compound, space group, functional, result
La₂YRhAl₃Si₂, Amm2, r²SCAN, interband ε2 (0.5 eV) 12; interband ε2 (0.75 eV) 22; interband ε2 (1 eV) 17; interband ε2 (1.25 eV) 21; interband ε2 (1.5 eV) 22; interband ε2 (2 eV) 25
TbAu₂Al₂, P4/nmm, r²SCAN, interband ε2 (0.5 eV) 53; interband ε2 (0.75 eV) 30; interband ε2 (1 eV) 25; interband ε2 (1.25 eV) 25; interband ε2 (1.5 eV) 19; interband ε2 (2 eV) 11
ZrTeSe, C2/m, r2SCAN+rVV10, interband ε2 (3 eV) 4.5; interband ε2 (5 eV) 11
Sc₄ZrN₄, I4/m, r²SCAN, interband ε2 (3 eV) 4.5; interband ε2 (5 eV) 5.3
YNiSn, Pnma, r²SCAN, interband ε2 (0.5 eV) 33; interband ε2 (0.75 eV) 18; interband ε2 (1 eV) 19; interband ε2 (1.25 eV) 18; interband ε2 (1.5 eV) 19; interband ε2 (2 eV) 14
TiW, Pmmn, r²SCAN, interband ε2 (3 eV) 18; interband ε2 (5 eV) 18
RuRh3, P4/mmm, r²SCAN, interband ε2 (0.5 eV) 190; interband ε2 (0.75 eV) 104; interband ε2 (1 eV) 68; interband ε2 (1.25 eV) 56; interband ε2 (1.5 eV) 50; interband ε2 (2 eV) 35
Ag₂Au₆Sn, C2/m, r²SCAN, interband ε2 (0.5 eV) 99; interband ε2 (0.75 eV) 62; interband ε2 (1 eV) 40; interband ε2 (1.25 eV) 28; interband ε2 (1.5 eV) 21; interband ε2 (2 eV) 12
AgZnAl₂, P4mm, r²SCAN, interband ε2 (3 eV) 13; interband ε2 (5 eV) 2.1
MgZr₂Cu, P4mm, r²SCAN, interband ε2 (3 eV) 11; interband ε2 (5 eV) 7.4
SrMgAgSi2, I-4m2, r²SCAN, interband ε2 (3 eV) 12; interband ε2 (5 eV) 7.8
BaMnAgAs₂, I4̄m2, r²SCAN, interband ε2 (3 eV) 10; interband ε2 (5 eV) 7.3
Ni₄ZnN, C2/c, r²SCAN, interband ε2 (0.5 eV) 61; interband ε2 (0.75 eV) 42; interband ε2 (1 eV) 33; interband ε2 (1.25 eV) 28; interband ε2 (1.5 eV) 25; interband ε2 (2 eV) 19
La₈CoNi₂Ru, P2/m, r²SCAN, interband ε2 (3 eV) 15; interband ε2 (5 eV) 4.9
Y₆Ga₂S₃, C2/m, r²SCAN, interband ε2 (3 eV) 7.1; interband ε2 (5 eV) 6.0
Ba2SrAu6, P6/mmm, r²SCAN, interband ε2 (0.5 eV) 33; interband ε2 (0.75 eV) 17; interband ε2 (1 eV) 6.4; interband ε2 (1.25 eV) 5.9; interband ε2 (1.5 eV) 8.9; interband ε2 (2 eV) 14
CaPtCuAl₅, Imm2, r²SCAN, interband ε2 (3 eV) 17; interband ε2 (5 eV) 5.2
HfPd₈Ga₂, C2/m, r²SCAN, interband ε2 (0.5 eV) 87; interband ε2 (0.75 eV) 54; interband ε2 (1 eV) 40; interband ε2 (1.25 eV) 30; interband ε2 (1.5 eV) 23; interband ε2 (2 eV) 19
Y₈Sn₃BiTe₄, R3̄m, r2SCAN+rVV10, interband ε2 (0.5 eV) 1.1; interband ε2 (0.75 eV) 4.2; interband ε2 (1 eV) 8.4; interband ε2 (1.25 eV) 12; interband ε2 (1.5 eV) 13; interband ε2 (2 eV) 12
Fe₃Rh₄Ga, P4/mmm, r²SCAN, interband ε2 (3 eV) 23; interband ε2 (5 eV) 6.2
MnPt₆In, Fm3̄m, r²SCAN, interband ε2 (0.5 eV) 48; interband ε2 (0.75 eV) 65; interband ε2 (1 eV) 46; interband ε2 (1.25 eV) 30; interband ε2 (1.5 eV) 30; interband ε2 (2 eV) 34
Ca₂Ag₄Zn₃Ga, P4̄m2, r²SCAN, interband ε2 (3 eV) 2.9; interband ε2 (5 eV) 4.4
Zr₂GeSiTe₂, P4̄m2, r2SCAN+rVV10, interband ε2 (0.5 eV) 53; interband ε2 (0.75 eV) 19; interband ε2 (1 eV) 9.5; interband ε2 (1.25 eV) 9.7; interband ε2 (1.5 eV) 9.2; interband ε2 (2 eV) 9.9
Y₅PS₅, C2/m, r²SCAN, interband ε2 (3 eV) 2.2; interband ε2 (5 eV) 6.6